Computed values

Task: estimate the r²SCAN+rVV10 result for Mg3Te2Br2 [P-3m1].
Answer: cell volume V (7 atoms) 216.2 Å³

Task: estimate the GGA-PBEsol result for AgP3O6 [P2/m].
Answer: cell volume V 142.5 Å³ and number of atoms in the cell 10

Q: What does LDA give for scheelite-type CaMoO4 [I41/a]?
A: The cell volume V is 291.5 Å³ and the number of formula units Z is 4.

Task: estimate the PET-OMat-S (machine-learned potential) result for MnFe2Pd4Ni5 [P4mm].
Answer: cell volume V (12 atoms) 153.4 Å³

Q: What does GGA-PBEsol give for ZrNbGa [P4/nmm]?
A: The cell volume V (Z = 2) is 110.4 Å³.

Q: What does MACE-MPA-0 (machine-learned potential) give for Au4GeSiSb4 [Amm2]?
A: The cell volume V is 486.3 Å³ and the number of formula units Z is 2.

Q: What does GGA-PBE give for EuRe2Ru2B4 [P-4]?
A: The cell volume V (Z = 2) is 231.5 Å³ and the volume per atom is 12.86 Å³.

Task: estimate the LAK result for SrIrO3 [Cmcm] (remark: doubtful).
Answer: cell volume V (Z = 4) 255.9 Å³

Task: estimate the GGA-PBEsol result for CoTi [Pm-3m].
Answer: cell volume V 25.24 Å³ and number of formula units Z 1

Q: What does MACE-MPA-0+D3(BJ) (machine-learned potential) give for GaAl4As5 [I-4]?
A: The cell volume V is 456.0 Å³ and the number of formula units Z is 2.

Task: estimate the r²SCAN result for RbBeVO4 [F-43m].
Answer: cell volume V (Z = 4) 448.8 Å³

Q: What does HSE06 give for Zr2AuAg [I4/mmm]?
A: The cell volume V is 156.5 Å³ and the number of formula units Z is 2.

Task: estimate the rVV10 result for AlSiS [R-3m].
Answer: cell volume V (hexagonal axes) 394.2 Å³, number of atoms in the cell 18 and volume per atom 21.90 Å³

Task: estimate the SevenNet-l3i5 (machine-learned potential) result for HfZr3O8 [C222].
Answer: cell volume V 352.6 Å³, number of atoms in the cell 24 and volume per atom 14.69 Å³

Task: estimate the PET-OMat-S+D3(BJ) (machine-learned potential) result for ε-gallium telluride.
Answer: cell volume V (8 atoms) 238.2 Å³

Q: What does r²SCAN give for MgAg2SnSe4 [I-42m]?
A: The cell volume V (16 atoms) is 437.9 Å³ and the volume per atom is 27.37 Å³.

Q: What does revTPSS give for B3 aluminum arsenide?
A: The cell volume V is 183.9 Å³ and the number of formula units Z is 4.

Q: What does PET-OMat-S (machine-learned potential) give for fcc Ca [Fm-3m]?
A: The cell volume V (4 atoms) is 168.2 Å³ and the volume per atom is 42.05 Å³.

Task: estimate the GGA-PBE result for Cr2CoB [I-4].
Answer: cell volume V (Z = 8) 309.4 Å³ and volume per atom 9.670 Å³

Task: estimate the GGA-PBE result for gadolinium scandate (GdScO3) [Pnma].
Answer: cell volume V 255.0 Å³ and number of formula units Z 4

Q: What does PET-MAD-S 1.6 (machine-learned potential) give for InAlPSb [P-4m2]?
A: The cell volume V is 218.1 Å³ and the number of formula units Z is 2.

Task: estimate the LDA result for CaAl2S4 [Cccm].
Answer: cell volume V 576.4 Å³ and number of formula units Z 4

Task: estimate the r²SCAN result for NaInTe2 [P-4m2].
Answer: cell volume V 152.8 Å³, number of atoms in the cell 4 and volume per atom 38.21 Å³

Q: What does GFN1-xTB (tight binding) give for Ga3AlN4 [Pm]?
A: The cell volume V is 102.4 Å³ and the number of atoms in the cell is 8.